At the r²SCAN+U level, monoclinic dichromium pentafluoride (Cr$_{2}$F$_{5}$) in C2/c, monoclinic shows a cell volume V (28 atoms) of 357.6 Å³ and a volume per atom of 12.77 Å³.

At the PBEsol level, trigonal RbNaZn$_{2}$P$_{2}$ in P-3m1, trigonal shows a cell volume V of 134.1 Å³, a number of formula units Z of 1 and a volume per atom of 22.36 Å³.

According to r2SCAN, rhombohedral KBi$_{2}$InO$_{6}$ in R3, rhombohedral has a cell volume V (hexagonal axes, 30 atoms) of 438.9 Å³ and a volume per atom of 14.63 Å³.

According to r²SCAN+rVV10, triclinic BeSi$_{3}$B$_{21}$As$_{3}$ in P1, triclinic has a cell volume V (Z = 1) of 281.4 Å³ and a volume per atom of 10.05 Å³.

According to r²SCAN+rVV10, SrLaAgTe3 in Pnma has a cell volume V of 785.8 Å³ and a number of formula units Z of 4.

According to PET-OMat-S (machine-learned potential), cubic Rb$_{4}$GeS$_{4}$ in P-43m, cubic has a cell volume V (9 atoms) of 305.4 Å³ and a volume per atom of 33.94 Å³.

At the r²SCAN+rVV10 level, NaBaBiCl6 in P312 shows a cell volume V of 280.3 Å³, a number of formula units Z of 1 and a volume per atom of 31.14 Å³.

At the r²SCAN+rVV10 level, TaI2Cl2 in Immm shows a cell volume V (20 atoms) of 610.6 Å³.

At the PET-OMat-S (machine-learned potential) level, monoclinic SrCaFeN$_{2}$ in C2/m, monoclinic shows a cell volume V of 351.7 Å³ and a number of atoms in the cell of 20.

According to r2SCAN, cubic Ta$_{7}$Bi in Pm-3, cubic has a cell volume V of 150.6 Å³, a number of formula units Z of 1 and a volume per atom of 18.82 Å³.

At the r2SCAN level, LiAlH4 in Pnma shows a cell volume V of 227.0 Å³, a number of atoms in the cell of 24 and a volume per atom of 9.460 Å³.

At the r2SCAN level, trigonal thallium pyrovanadate (Tl$_{4}$V$_{2}$O$_{7}$) in P-3m1, trigonal shows a cell volume V (13 atoms) of 237.8 Å³.

According to LAK, cubic MoMn$_{2}$Al in Fm-3m, cubic (remark: doubtful) has a cell volume V of 245.1 Å³, a number of atoms in the cell of 16 and a volume per atom of 15.32 Å³.

According to HISS, atokite (Pd$_{3}$Sn) has a cell volume V (Z = 1) of 63.45 Å³ and a volume per atom of 15.86 Å³.

At the LDA level, rhombohedral Cs$_{6}$OCl$_{4}$ in R-3c, rhombohedral shows a cell volume V (hexagonal axes) of 2267 Å³ and a number of atoms in the cell of 66.

At the r2SCAN level, rhombohedral BaMgIn$_{2}$ in R-3m, rhombohedral shows a cell volume V (hexagonal axes) of 394.6 Å³, a number of atoms in the cell of 12 and a volume per atom of 32.88 Å³.